Simulation summary

When K8PbTe6 in I-42m is calculated with r²SCAN+rVV10, the free-carrier plasma frequency is 2.20 eV, the r.m.s. Fermi speed is 4.70 ×10⁵ m/s, the ρλ is 93.6 ×10⁻¹⁶ Ω m², the minimum plasma frequency is 0.62 eV, the largest intraband plasma frequency is 3.71 eV and the resistivity × MFP along the best axis is 48.5 ×10⁻¹⁶ Ω m².

We ran DFT (r2SCAN) on Mo5GeB2 in I4/mcm and found that its free-carrier plasma frequency is 4.73 eV, its r.m.s. Fermi speed is 4.27 ×10⁵ m/s, its ρλ is 10.0 ×10⁻¹⁶ Ω m², its minimum plasma frequency is 4.67 eV, its largest intraband plasma frequency is 4.84 eV and its resistivity × MFP along the best axis is 9.21 ×10⁻¹⁶ Ω m².

We ran r²SCAN+rVV10 on Y6Ge3TeS2 in C2/m and found that its free-carrier plasma frequency is 2.10 eV, its r.m.s. Fermi speed is 5.32 ×10⁵ m/s, its ρλ is 62.2 ×10⁻¹⁶ Ω m², its minimum plasma frequency is 1.89 eV, its largest intraband plasma frequency is 2.23 eV and its resistivity × MFP along the best axis is 56.0 ×10⁻¹⁶ Ω m².

When La2CoPtC in P4/mmm is calculated with DFT (r2SCAN), the free-carrier plasma frequency is 3.70 eV, the r.m.s. Fermi speed is 4.95 ×10⁵ m/s, the ρλ is 18.9 ×10⁻¹⁶ Ω m², the minimum plasma frequency is 3.40 eV, the largest intraband plasma frequency is 4.24 eV and the resistivity × MFP along the best axis is 15.2 ×10⁻¹⁶ Ω m².

We ran DFT (r2SCAN) on Ca2Ni4SiP3 in P4mm and found that its free-carrier plasma frequency is 4.18 eV, its r.m.s. Fermi speed is 4.31 ×10⁵ m/s, its ρλ is 12.7 ×10⁻¹⁶ Ω m², its minimum plasma frequency is 3.99 eV, its largest intraband plasma frequency is 4.53 eV and its resistivity × MFP along the best axis is 11.0 ×10⁻¹⁶ Ω m².

We ran DFT (r2SCAN) on MgPd6Au2 in C2/m and found that its free-carrier plasma frequency is 3.63 eV, its r.m.s. Fermi speed is 3.11 ×10⁵ m/s, its ρλ is 14.5 ×10⁻¹⁶ Ω m², its minimum plasma frequency is 3.22 eV, its largest intraband plasma frequency is 3.91 eV and its resistivity × MFP along the best axis is 11.0 ×10⁻¹⁶ Ω m².

We ran r²SCAN+U on K2LiNiCl6 in R-3m and found that its free-carrier plasma frequency is 1.06 eV, its r.m.s. Fermi speed is 2.09 ×10⁵ m/s, its ρλ is 96.5 ×10⁻¹⁶ Ω m², its minimum plasma frequency is 0.06 eV, its largest intraband plasma frequency is 1.29 eV and its resistivity × MFP along the best axis is 64.4 ×10⁻¹⁶ Ω m².

We ran DFT (r2SCAN) on Ti3RhN in Pm-3m and found that its free-carrier plasma frequency is 4.32 eV, its r.m.s. Fermi speed is 3.85 ×10⁵ m/s and its ρλ is 10.8 ×10⁻¹⁶ Ω m².

We ran DFT (r2SCAN) on YCo2SnC in Cmcm and found that its free-carrier plasma frequency is 3.08 eV, its r.m.s. Fermi speed is 3.54 ×10⁵ m/s, its ρλ is 19.7 ×10⁻¹⁶ Ω m², its minimum plasma frequency is 2.68 eV, its largest intraband plasma frequency is 3.35 eV and its resistivity × MFP along the best axis is 16.6 ×10⁻¹⁶ Ω m².

We ran DFT (r2SCAN) on Ba2Pt3Ga5 in Ibam and found that its free-carrier plasma frequency is 2.94 eV, its r.m.s. Fermi speed is 4.10 ×10⁵ m/s, its ρλ is 25.4 ×10⁻¹⁶ Ω m², its minimum plasma frequency is 2.16 eV, its largest intraband plasma frequency is 3.40 eV and its resistivity × MFP along the best axis is 18.6 ×10⁻¹⁶ Ω m².

When BaPdInSn2 in I4mm is calculated with DFT (r2SCAN), the free-carrier plasma frequency is 3.96 eV, the r.m.s. Fermi speed is 7.13 ×10⁵ m/s, the ρλ is 23.5 ×10⁻¹⁶ Ω m², the minimum plasma frequency is 3.89 eV, the largest intraband plasma frequency is 4.10 eV and the resistivity × MFP along the best axis is 22.0 ×10⁻¹⁶ Ω m².

We ran DFT (r2SCAN) on MnNi2RhN in P4/mmm and found that its free-carrier plasma frequency is 3.37 eV, its r.m.s. Fermi speed is 2.72 ×10⁵ m/s, its ρλ is 12.8 ×10⁻¹⁶ Ω m², its minimum plasma frequency is 2.85 eV, its largest intraband plasma frequency is 3.61 eV and its resistivity × MFP along the best axis is 11.2 ×10⁻¹⁶ Ω m².